Simulation summary

DFT (r2SCAN) run on arsenopyrite (iron arsenic sulfide) finished: band center of the strongest IR absorption = 374 cm^-1, intensity of the strongest IR band = 592 km/mol, total infrared intensity = 2561 km/mol, highest polar LO phonon frequency = 484 cm^-1
DFT (r2SCAN) run on BaCa(O2)2 (P-1) finished: band center of the strongest IR absorption = 238 cm^-1, intensity of the strongest IR band = 360 km/mol, total infrared intensity = 1922 km/mol, highest polar LO phonon frequency = 457 cm^-1
DFT (r2SCAN) run on MgGa2TeO6 (C2/c) finished: band center of the strongest IR absorption = 385 cm^-1, intensity of the strongest IR band = 1237 km/mol, total infrared intensity = 7709 km/mol, highest polar LO phonon frequency = 792 cm^-1
PBEsol+U run on FePdTeO6 (P42nm) finished: band center of the strongest IR absorption = 591 cm^-1, intensity of the strongest IR band = 2440 km/mol, total infrared intensity = 8337 km/mol, highest polar LO phonon frequency = 675 cm^-1
r²SCAN+U and HSE06 run on potassium hexafluoromanganate(IV) (K2MnF6) (Fm-3m) finished: band center of the strongest IR absorption = 632 cm^-1, intensity of the strongest IR band = 1255 km/mol, total infrared intensity = 1663 km/mol, highest polar LO phonon frequency = 691 cm^-1
DFT (r2SCAN) run on beta-silicon carbide finished: band center of the strongest IR absorption = 799 cm^-1, intensity of the strongest IR band = 2572 km/mol, total infrared intensity = 2572 km/mol, highest polar LO phonon frequency = 979 cm^-1; vs lab value: zone-centre LO phonon = 970 cm⁻¹ (β)
r²SCAN+U and HSE06 run on MgFeSi2O6 (C2/c) finished: band center of the strongest IR absorption = 944 cm^-1, intensity of the strongest IR band = 1160 km/mol, total infrared intensity = 7030 km/mol, highest polar LO phonon frequency = 1138 cm^-1
DFT (r2SCAN) run on ilmenite-type lithium tantalate (R-3) finished: band center of the strongest IR absorption = 263 cm^-1, intensity of the strongest IR band = 1686 km/mol, total infrared intensity = 4757 km/mol, highest polar LO phonon frequency = 803 cm^-1
r²SCAN and PBEsol+U run on Zn4MnSe4S (Imm2) finished: band center of the strongest IR absorption = 204 cm^-1, intensity of the strongest IR band = 437 km/mol, total infrared intensity = 1944 km/mol, highest polar LO phonon frequency = 313 cm^-1
r²SCAN+rVV10 and r²SCAN run on magnesium aluminum telluride (MgAl2Te4) (I-4) finished: band center of the strongest IR absorption = 290 cm^-1, intensity of the strongest IR band = 562 km/mol, total infrared intensity = 2046 km/mol, highest polar LO phonon frequency = 345 cm^-1
DFT (r2SCAN) run on KBiW2O8 (C2/c) finished: band center of the strongest IR absorption = 741 cm^-1, intensity of the strongest IR band = 3037 km/mol, total infrared intensity = 15008 km/mol, highest polar LO phonon frequency = 935 cm^-1
DFT (r2SCAN) run on lanthanum metaborate (LaB3O6) (P21/c) finished: band center of the strongest IR absorption = 973 cm^-1, intensity of the strongest IR band = 1264 km/mol, total infrared intensity = 10232 km/mol, highest polar LO phonon frequency = 1275 cm^-1
DFT (r2SCAN) run on orthorhombic scandium tungstate finished: band center of the strongest IR absorption = 830 cm^-1, intensity of the strongest IR band = 2648 km/mol, total infrared intensity = 17971 km/mol, highest polar LO phonon frequency = 1023 cm^-1
r²SCAN+rVV10 and r²SCAN run on cubic barium chloride (Fm-3m) finished: band center of the strongest IR absorption = 135 cm^-1, intensity of the strongest IR band = 419 km/mol, total infrared intensity = 419 km/mol, highest polar LO phonon frequency = 210 cm^-1
DFT (r2SCAN) run on TiO2(B) (C2/m) finished: band center of the strongest IR absorption = 434 cm^-1, intensity of the strongest IR band = 1532 km/mol, total infrared intensity = 6513 km/mol, highest polar LO phonon frequency = 1032 cm^-1
DFT (r2SCAN) run on barium indium oxide (Ba3In2O6) (I4/mmm) finished: band center of the strongest IR absorption = 239 cm^-1, intensity of the strongest IR band = 1964 km/mol, total infrared intensity = 7281 km/mol, highest polar LO phonon frequency = 619 cm^-1